Simulation summary

r²SCAN run on Mg5ZnSn4 (P4/mmm), 119Sn Mössbauer spectrum finished: site-averaged isomer shift δIS (CaSnO3 or SnO2 reference) = 2.56 mm/s
r²SCAN run on FeTaZr2 (P4mm, tetragonal) finished: plasma frequency = 3.66 eV, root-mean-square Fermi velocity = 3.39 ×10⁵ m/s, ρ·λ = 13.5 ×10⁻¹⁶ Ω m², lowest Drude plasma frequency = 3.08 eV, largest principal plasma frequency = 3.93 eV, ρλ product along the best axis = 11.6 ×10⁻¹⁶ Ω m²
r²SCAN+rVV10 with HSE06 band edges run on I-42d AgAlS2(110) on F-43m ZnS(110) (remark: this method missed its lab check) finished: valence band offset of AgAlS2 with respect to ZnS = 0.25 eV, conduction band offset of AgAlS2 with respect to ZnS = 0.04 eV
r²SCAN run on Cr2AlMnSe6 (R3, rhombohedral), 600 K finished: frequency at which the normalised accumulated lattice thermal conductivity for 100 nm crystallites reaches 50% = 61 cm⁻¹, frequency at which the normalised accumulated lattice thermal conductivity for 100 nm crystallites reaches 90% = 122 cm⁻¹
PET-OMat-S (machine-learned potential) run on VIr2Zn (P4/mmm) finished: lowest optical-branch frequency at the BZ center (negative for an imaginary mode) = 78.84 cm⁻¹
r²SCAN run on Sn2Ni9W (P4/mmm, tetragonal) finished: real part of the dielectric constant at a wavelength of 633 nm = -7.1, imaginary part of the dielectric constant at a wavelength of 633 nm = 24
r²SCAN run on AuCuNi (Cmcm, orthorhombic) finished: interband ε2 at 0.5 eV = 61, interband ε2 at 0.75 eV = 40, interband ε2 at 1 eV = 31, interband ε2 at 1.25 eV = 27, interband ε2 at 1.5 eV = 24, interband ε2 at 2 eV = 18
r²SCAN run on YSb5O12 (R-3m, rhombohedral), 300 K finished: phonon thermal conductivity = 1.3 W/(m·K), lattice thermal conductivity κl in the absence of isotopic disorder = 1.3 W/(m·K), phonon thermal conductivity for a grain size of 100 nm = 1.2 W/(m·K), phonon thermal diffusivity Dph = 0.55 mm²/s, CV/V = 2.31 MJ/(m³ K), anharmonic phonon linewidth as a percentage of phonon frequency (weighted by heat capacity) = 7.5
r²SCAN run on V2GeC (P6_3/mmc, hexagonal) finished: electron–phonon coupling constant λ = 0.49, partial λ of the lowest three phonon branches relative to λ_tot = 16 %, superconducting Tc = 2.0 K, superconducting Tc from anisotropic theory = 3.1 K, Tc^McMillan = 2.4 K, critical temperature Tc estimated with the Allen–Dynes equation = 2.4 K
PBEsol run on Ga3Al2N2As3 (R3m) finished: electronic density of states near the Fermi level (within about 0.2 eV) = 0.108 states/eV per atom
LDA run on Pb4MgTeSe4 (I4/m) (remark: doubtful: it includes the strain energy of another functional's geometry) finished: ΔHf = -0.58 eV atom⁻¹
r²SCAN+rVV10 run on Bi2Cu2Ba (P4/nmm, tetragonal) finished: interband ε2 at 0.5 eV = 50, interband ε2 at 0.75 eV = 27, interband ε2 at 1 eV = 15, interband ε2 at 1.25 eV = 7.9, interband ε2 at 1.5 eV = 5.7, interband ε2 at 2 eV = 16
r²SCAN shifted to the HSE06 gap run on PtNa2H8 (C2/m, monoclinic) finished: refractive index at 589 nm nearly normal to the bc plane = 1.83, b-axis refractive index at 589 nm = 1.88, RI at 589 nm (3° from the c axis) = 1.91
r²SCAN with spin–orbit coupling run on Mn2Tl3GeCl9 (P-3m1, trigonal) finished: magneto-crystalline anisotropy energy density K_MCA = -0.0076 MJ/m³, magnetocrystalline anisotropy (MCA) = -0.0091 meV per magnetic atom
rev-vdW-DF2 run on SrBa2S3 (P-3m1, trigonal) finished: Debye temperature (elastic) = 281.2 K
r²SCAN run on CuFeCrS4 (P4122) finished: average volume of copper atoms by Bader partitioning = 13.2 Å³, average volume of iron atoms by Bader partitioning = 9.2 Å³, average volume of chromium atoms by Bader partitioning = 9.4 Å³, average volume of sulfur atoms by Bader partitioning = 20.7 Å³
r²SCAN+rVV10 run on Ca6N2Te3 (R-3c, rhombohedral) finished: ΔHf = -1.58 eV atom⁻¹
r²SCAN run on Rh5BaP2 (Immm, orthorhombic) finished: elastic modulus c44 = 37.9 GPa, elastic modulus c55 = 107 GPa, elastic modulus c66 = 67.1 GPa
HISS+SOC run on chalcopyrite SnZnP2 finished: calculated band-gap energy = 2.05 eV [expt.: band gap 1.45 eV (chalcopyrite, 300 K, direct, undoped)]
r²SCAN run on Ni5Ti4Sc (P4/mmm, tetragonal) finished: net magnetization = 0.00 μB/atom
r²SCAN+rVV10 run on ThSe (Fm-3m, cubic) finished: real part of the dielectric constant at a wavelength of 633 nm = -9.7, imaginary part of the dielectric constant at a wavelength of 633 nm = 5.4
r²SCAN+rVV10 run on amorphous hafnium yttrium titanium oxide (Y/(Hf+Y+Ti) = 0.15, Ti/(Hf+Y+Ti) = 0.11) (remark: a learned potential made the glass; this method failed its lab check; its conductivities tend to be low) finished: Allen–Feldman thermal conductivity κAF at room temperature = 0.860 W/(m·K), α(300 K) = 0.337 mm²/s
r²SCAN+rVV10 with HSE06 band edges run on tetragonal CdSiAs2(101) covered by cubic CdS(110) finished: valence band offset of CdS with respect to CdSiAs2 = -1.16 eV, conduction band offset of CdS with respect to CdSiAs2 = -0.50 eV
r²SCAN run on BiBaO2I (110) surface (Cmcm, orthorhombic), Ba-terminated, with I beneath, from the bulk band edges finished: E_vac − E_VBM = 4.57 eV